BVS4 (I-4) was studied in PBEsol, where its unit cell volume (12 atoms) equals 232.4 Å³.
Within MACE-MPA-0 (machine-learned potential), RhRu (Pm-3m) is found to have a unit cell volume (Z = 1) of 29.30 Å³.
Within PBE, InCu<sub>3</sub>O<sub>2</sub> (indium copper oxide) (P2, No. 3) is found to have a unit cell volume (Z = 2) of 193.9 Å³.
In2GaAl3P3As3 (Cm) was studied in PBEsol, where its unit cell volume equals 555.2 Å³ and its number of atoms in the cell equals 24.
Within PET-OMat-S+D3(BJ) (machine-learned potential), C<sub>18</sub>H<sub>4</sub>Cl<sub>4</sub>N<sub>4</sub>S<sub>4</sub> (P-1, No. 2) (remark: doubtful: it relaxed to a cell whose proportions differ from the given one's by over 8%) is found to have a unit cell volume of 454.8 Å³ and a number of formula units Z of 1.
Within r²SCAN+rVV10, Pd<sub>2</sub>SnBi intermetallic (Pmmn, No. 59) is found to have a unit cell volume of 168.2 Å³ and a number of atoms in the cell of 8.
YLuAl2 (P4/mmm, no. 123) was studied in PBEsol, where its unit cell volume (4 atoms) equals 87.00 Å³ and its volume per atom equals 21.75 Å³.
LuZnSn intermetallic (P6<sub>3</sub>/mmc, No. 194) was studied in r²SCAN, where its unit cell volume (Z = 4) equals 263.5 Å³.
CaO<sub>5</sub>Te<sub>2</sub> (P2<sub>1</sub>/c, No. 14) was studied in r²SCAN+rVV10, where its unit cell volume (Z = 4) equals 528.6 Å³.
In3AlSb2As2 (C2) was studied in r²SCAN+rVV10, where its unit cell volume equals 475.2 Å³, its number of formula units Z equals 2 and its volume per atom equals 29.70 Å³.
SSeW (P-6m2, No. 187) was studied in GFN1-xTB (tight binding), where its unit cell volume (Z = 2) equals 107.1 Å³ and its volume per atom equals 17.85 Å³.
V<sub>2</sub>GaC (vanadium gallium carbide) (R-3m, No. 166) was studied in LAK, where its unit cell volume (hexagonal axes) equals 147.4 Å³ and its number of formula units Z equals 3.
BaBi<sub>2</sub>O<sub>6</sub> (barium bismuth oxide) (P-31m, No. 162) was studied in PBE, where its unit cell volume equals 162.5 Å³ and its number of formula units Z equals 1.
Within r²SCAN+D3(BJ), TiPtS2Se2 (P-3m1) is found to have a unit cell volume of 123.6 Å³ and a number of atoms in the cell of 6.
Ga2SiTe (I-42d) was studied in r²SCAN, where its unit cell volume (16 atoms) equals 412.8 Å³.
MgZn<sub>2</sub>O<sub>3</sub> (magnesium zinc oxide) (Immm, No. 71) was studied in MACE-MPA-0 (machine-learned potential), where its unit cell volume equals 131.6 Å³ and its number of formula units Z equals 2.
NdMoN<sub>3</sub> (neodymium molybdenum nitride) (Pna2<sub>1</sub>, No. 33) was studied in r²SCAN, where its unit cell volume equals 256.4 Å³, its number of formula units Z equals 4 and its volume per atom equals 12.82 Å³.
Cl<sub>6</sub>GeLi<sub>2</sub>Pb (R3, No. 146) was studied in PBEsol, where its unit cell volume (hexagonal axes) equals 697.9 Å³ and its number of formula units Z equals 3.
BaFe<sub>2</sub>O<sub>4</sub> (barium iron oxide) (Cc, No. 9) was studied in r²SCAN+U, where its unit cell volume (Z = 12) equals 1231 Å³.
Na2CN2 (C2/m) was studied in SevenNet-0 (machine-learned potential) (remark: doubtful), where its unit cell volume (Z = 2) equals 135.3 Å³.
PdS<sub>3</sub>Si (C2/m, No. 12) was studied in rVV10, where its unit cell volume equals 424.2 Å³ and its number of atoms in the cell equals 20.
Within r²SCAN+rVV10, HfPdAgCd intermetallic (F-43m, No. 216) is found to have a unit cell volume of 283.7 Å³, a number of formula units Z of 4 and a volume per atom of 17.73 Å³.
Within PBE+U, Bi<sub>2</sub>Ni<sub>2</sub>Al<sub>2</sub>O<sub>9</sub> (bismuth nickel aluminum oxide) (Pbam, No. 55) is found to have a unit cell volume (Z = 2) of 382.2 Å³.
Ag<sub>2</sub>HgSe<sub>2</sub>SnTe<sub>2</sub> (Fmm2, No. 42) was studied in r²SCAN+rVV10, where its unit cell volume (32 atoms) equals 973.8 Å³.
Y<sub>2</sub>PtSe<sub>5</sub> (yttrium platinum selenide) (Pbam, No. 55) was studied in r²SCAN+rVV10, where its unit cell volume equals 353.8 Å³, its number of formula units Z equals 2 and its volume per atom equals 22.11 Å³.
Within PBE, C<sub>2</sub>Ge<sub>2</sub>PbTa<sub>3</sub> (Cmm2, No. 35) is found to have a unit cell volume (Z = 2) of 325.2 Å³.
Within PBEsol+U+D3(BJ)-ATM, VNbO<sub>5</sub> (vanadium niobium oxide) (P4/nmm, No. 129) is found to have a unit cell volume (Z = 2) of 181.6 Å³.
Within r²SCAN, CaCd2Zn2Te5 (Imm2) is found to have a unit cell volume (20 atoms) of 680.5 Å³.
Within r²SCAN, ClLuO (Amm2, No. 38) is found to have a unit cell volume (12 atoms) of 228.1 Å³ and a volume per atom of 19.01 Å³.
Within r²SCAN, BaMn<sub>3</sub>S<sub>4</sub> (barium manganese sulfide) (R-3m, No. 166) is found to have a unit cell volume (hexagonal axes) of 492.7 Å³ and a number of formula units Z of 3.
Within rev-vdW-DF2, As<sub>4</sub>Se<sub>7</sub>Sn (P-3m1, No. 164) is found to have a unit cell volume of 283.1 Å³ and a number of formula units Z of 1.
Within r²SCAN+U, Rb2HgNpCl6 (R3) is found to have a unit cell volume (hexagonal axes, Z = 3) of 1223 Å³ and a volume per atom of 40.77 Å³.